Calculated properties

DFT-r2SCAN predicts that ZrCu2Zn (Fm-3m, #225) has a constant-volume heat capacity at 50 K of 32.4 J/(mol K), a constant-volume heat capacity at 100 K of 68.4 J/(mol K), a constant-volume heat capacity at 200 K of 90.0 J/(mol K), a constant-volume heat capacity at 298 K of 95.2 J/(mol K), a constant-volume heat capacity at 600 K of 98.8 J/(mol K) and a constant-volume heat capacity at 1000 K of 99.2 J/(mol K).
DFT-r2SCAN gives Y4Zr3O12 (P1, #1) a constant-volume heat capacity at 50 K of 46 J/(mol K), a constant-volume heat capacity at 100 K of 144 J/(mol K), a constant-volume heat capacity at 200 K of 294 J/(mol K), a constant-volume heat capacity at 298 K of 370 J/(mol K), a constant-volume heat capacity at 600 K of 443 J/(mol K) and a constant-volume heat capacity at 1000 K of 462 J/(mol K).
DFT-r2SCAN predicts that Nd3FeGaS7 (P63, #173) has a constant-volume heat capacity at 50 K of 79 J/(mol K), a constant-volume heat capacity at 100 K of 172 J/(mol K), a constant-volume heat capacity at 200 K of 251 J/(mol K), a constant-volume heat capacity at 298 K of 276 J/(mol K), a constant-volume heat capacity at 600 K of 293 J/(mol K) and a constant-volume heat capacity at 1000 K of 298 J/(mol K).
DFT-r2SCAN gives BaCuV2O7 (Pnma, #62) a constant-volume heat capacity at 50 K of 43 J/(mol K), a constant-volume heat capacity at 100 K of 102 J/(mol K), a constant-volume heat capacity at 200 K of 170 J/(mol K), a constant-volume heat capacity at 298 K of 206 J/(mol K), a constant-volume heat capacity at 600 K of 250 J/(mol K) and a constant-volume heat capacity at 1000 K of 265 J/(mol K).
r2SCAN+U gives HfTaMoO6 (P-31c) a constant-volume heat capacity at 50 K of 24.3 J/(mol K), a constant-volume heat capacity at 100 K of 64.8 J/(mol K), a constant-volume heat capacity at 200 K of 132.3 J/(mol K), a constant-volume heat capacity at 298 K of 169.2 J/(mol K), a constant-volume heat capacity at 600 K of 207.9 J/(mol K) and a constant-volume heat capacity at 1000 K of 217.8 J/(mol K).
r2SCAN+U gives CoF2 (P42/mnm) a constant-volume heat capacity at 50 K of 10.5 J/(mol K), a constant-volume heat capacity at 100 K of 30.0 J/(mol K), a constant-volume heat capacity at 200 K of 54.3 J/(mol K), a constant-volume heat capacity at 298 K of 63.9 J/(mol K), a constant-volume heat capacity at 600 K of 71.7 J/(mol K) and a constant-volume heat capacity at 1000 K of 73.8 J/(mol K). Experiment gives CoF2 (P42/mnm) a heat capacity of 68.78 J/(mol K) (rutile, 298 K).
DFT-r2SCAN predicts that O3-type NaCrS2 has a constant-volume heat capacity at 50 K of 13.2 J/(mol K), a constant-volume heat capacity at 100 K of 46.0 J/(mol K), a constant-volume heat capacity at 200 K of 79.6 J/(mol K), a constant-volume heat capacity at 298 K of 89.6 J/(mol K), a constant-volume heat capacity at 600 K of 97.2 J/(mol K) and a constant-volume heat capacity at 1000 K of 98.8 J/(mol K).
DFT-r2SCAN predicts that Rb2SiF6 (Fm-3m, #225) has a constant-volume heat capacity at 50 K of 63.0 J/(mol K), a constant-volume heat capacity at 100 K of 100.8 J/(mol K), a constant-volume heat capacity at 200 K of 150.3 J/(mol K), a constant-volume heat capacity at 298 K of 179.1 J/(mol K), a constant-volume heat capacity at 600 K of 209.7 J/(mol K) and a constant-volume heat capacity at 1000 K of 218.7 J/(mol K).
DFT-r2SCAN gives Nb2Ir2InSb (I-42d) a constant-volume heat capacity at 50 K of 39.0 J/(mol K), a constant-volume heat capacity at 100 K of 95.4 J/(mol K), a constant-volume heat capacity at 200 K of 132.0 J/(mol K), a constant-volume heat capacity at 298 K of 141.6 J/(mol K), a constant-volume heat capacity at 600 K of 147.6 J/(mol K) and a constant-volume heat capacity at 1000 K of 148.8 J/(mol K).
r2SCAN+rVV10 predicts that Cu2HgSiTe3S (Cm) has a constant-volume heat capacity at 50 K of 81.6 J/(mol K), a constant-volume heat capacity at 100 K of 136.0 J/(mol K), a constant-volume heat capacity at 200 K of 175.2 J/(mol K), a constant-volume heat capacity at 298 K of 187.2 J/(mol K), a constant-volume heat capacity at 600 K of 196.0 J/(mol K) and a constant-volume heat capacity at 1000 K of 198.4 J/(mol K).
DFT-r2SCAN predicts that NaEuGeO4 (Pnma) has a constant-volume heat capacity at 50 K of 25.2 J/(mol K), a constant-volume heat capacity at 100 K of 65.8 J/(mol K), a constant-volume heat capacity at 200 K of 114.1 J/(mol K), a constant-volume heat capacity at 298 K of 137.9 J/(mol K), a constant-volume heat capacity at 600 K of 163.1 J/(mol K) and a constant-volume heat capacity at 1000 K of 170.1 J/(mol K).
DFT-r2SCAN predicts that Cu2Cr3HfS8 (Pmna) has a constant-volume heat capacity at 50 K of 60 J/(mol K), a constant-volume heat capacity at 100 K of 161 J/(mol K), a constant-volume heat capacity at 200 K of 273 J/(mol K), a constant-volume heat capacity at 298 K of 311 J/(mol K), a constant-volume heat capacity at 600 K of 339 J/(mol K) and a constant-volume heat capacity at 1000 K of 346 J/(mol K).